formula  symmetry  functional  result  lab value
Ba2GeSb2  P21/c, No. 14  r2SCAN+rVV10  effective electron mass at 7° to the c direction 0.25 m₀; electron effective mass along b 0.91 m₀; effective electron mass at 7° to the a* axis 1.3 m₀  -
C12H13BF2O4  P-1, No. 2  r2SCAN+rVV10  me* at 18° from [1−10] 9.2 m₀; effective electron mass at 18° to the c direction 27 m₀  -
diarsenic triselenide  Pnma, No. 62  r2SCAN+rVV10  electron effective mass along b 0.12 m₀; effective mass of electrons along the crystallographic c axis 0.76 m₀; a-axis electron effective mass 4.1 m₀  As2Se3 (phase not stated): electron mass 0.36 m_e
Rb10O3Br4  I4/mmm, No. 139  r2SCAN+rVV10  mn* parallel to the (001) plane 0.38 m₀; effective mass of electrons along the crystallographic c axis 0.42 m₀  -
CsCaScF6  Imma, No. 74  r2SCAN  a-axis electron effective mass 1.6 m₀; effective mass of electrons along the crystallographic c axis 14 m₀; electron effective mass along b 15 m₀  -
Sr2FeCrO6  P1  r2SCAN+U  me* (16° from [100]) 1.4 m₀; electron effective mass at 18° from the normal to the ac plane 3.7 m₀; me* at 26° from [01−1] 9.9 m₀  -
Ag2HgGeTe4  I-4, No. 82  r2SCAN+rVV10  mn* parallel to the (001) plane 0.032 m₀; effective mass of electrons along the crystallographic c axis 0.030 m₀  -
Sr6YAl(BO3)6  R-3  r2SCAN  mn* parallel to the (001) plane 0.54 m₀; effective mass of electrons along the crystallographic c axis 0.53 m₀  -